First-principles data

F3O3Rb3W [R3] was studied in HSE, where its unit cell volume (hexagonal axes) equals 585.3 Å³ and its number of atoms in the cell equals 30.
Within GGA-PBEsol, BiNaOTe [P4/nmm] is found to have a unit cell volume (8 atoms) of 176.6 Å³ and a volume per atom of 22.07 Å³.
Within r²SCAN, NaTa7W10Sb2 [P4/mmm] is found to have a unit cell volume (Z = 1) of 356.6 Å³.
Within GGA-PBE, YScAlN3 [Imm2] is found to have a unit cell volume of 140.6 Å³ and a number of formula units Z of 2.
Ba2F11Ga2K [I4/mmm] was studied in r²SCAN, where its unit cell volume equals 523.5 Å³ and its number of formula units Z equals 2.
Within HSE, AlBe2GaN6Si2 [P1] is found to have a unit cell volume of 109.1 Å³ and a number of formula units Z of 1.
HfInPd [P-62m] was studied in PET-OMAD-S (machine-learned potential), where its unit cell volume (9 atoms) equals 167.5 Å³.
Within GGA-PBEsol, Ge3N16Si9 [P1] is found to have a unit cell volume of 307.5 Å³ and a number of formula units Z of 1.
Within r²SCAN, PdBi [P63/mmc] is found to have a unit cell volume (4 atoms) of 90.52 Å³.
Within HSE12s, LaScP2 [P4/mmm] is found to have a unit cell volume of 94.50 Å³ and a number of atoms in the cell of 4.
Within r²SCAN+rVV10, CrMn3Se6 [R-3] is found to have a unit cell volume (hexagonal axes, Z = 3) of 618.9 Å³.
ScTaC [Pmmn] was studied in r²SCAN, where its unit cell volume (Z = 2) equals 92.76 Å³ and its volume per atom equals 15.46 Å³.
tungsten tetraboride [P6_3/mmc] was studied in SCAN, where its unit cell volume (Z = 2) equals 81.80 Å³.
Within DFT-LDA, TlCuSe [P4/nmm] is found to have a unit cell volume of 124.2 Å³ and a number of atoms in the cell of 6.
BeFNO3 [P2_12_12_1] was studied in r²SCAN+rVV10, where its unit cell volume (24 atoms) equals 337.7 Å³.
LaRbSe4 [P4/nbm] was studied in r²SCAN+rVV10, where its unit cell volume equals 357.8 Å³ and its number of atoms in the cell equals 12.
AlFe2Sb [P-3m1] was studied in r²SCAN+rVV10, where its unit cell volume (Z = 12) equals 811.7 Å³.
Co3PtSi4 [R3] was studied in GFN1-xTB (tight binding), where its unit cell volume (hexagonal axes, 24 atoms) equals 301.6 Å³ and its volume per atom equals 12.57 Å³.
Within revPBE, BiLi2NbO6 [R3] is found to have a unit cell volume (hexagonal axes, 30 atoms) of 355.8 Å³.
Within SG4, Au2CaGaGe [I4mm] is found to have a unit cell volume of 199.4 Å³ and a number of atoms in the cell of 10.
Within r²SCANh, AgLuMo2O8 [I-4] is found to have a unit cell volume of 299.8 Å³ and a number of atoms in the cell of 24.
Within r²SCAN+rVV10, Fe5Nb2O12 [R3] is found to have a unit cell volume (hexagonal axes) of 623.0 Å³ and a number of atoms in the cell of 57.
Within r²SCAN, Ag2GdInO4 [P-3m1] is found to have a unit cell volume of 128.2 Å³ and a number of atoms in the cell of 8.
rock-salt cesium hydride [Fm-3m] was studied in r²SCAN, where its unit cell volume (8 atoms) equals 259.5 Å³ and its volume per atom equals 32.44 Å³.
MoN6Zr3 [Cmc2_1] was studied in r²SCAN, where its unit cell volume (40 atoms) equals 497.2 Å³.
Rb2K2Sr3CaSb4 [Fmm2] was studied in r²SCAN+D3(BJ), where its unit cell volume equals 2059 Å³, its number of atoms in the cell equals 48 and its volume per atom equals 42.91 Å³.
Within r²SCAN, S2Sc2Se [Immm] is found to have a unit cell volume of 228.8 Å³ and a number of formula units Z of 2.
Co6P4Y [P-6m2] was studied in r²SCAN, where its unit cell volume equals 128.9 Å³ and its number of formula units Z equals 1.
Within PET-OMat-S (machine-learned potential), Fe4Ga3Zn [R-3m] is found to have a unit cell volume (hexagonal axes) of 287.8 Å³, a number of atoms in the cell of 24 and a volume per atom of 11.99 Å³.
Within PET-OMat-S (machine-learned potential), alpha-LiAlO2 [R-3m] is found to have a unit cell volume (hexagonal axes) of 99.09 Å³ and a number of formula units Z of 3.
Within r²SCAN, Hf2V2C3N [C2/m] is found to have a unit cell volume (Z = 2) of 168.4 Å³.
Within PET-OMat-S (machine-learned potential), HfN5Nb2TaZr [Imm2] is found to have a unit cell volume of 226.6 Å³ and a number of atoms in the cell of 20.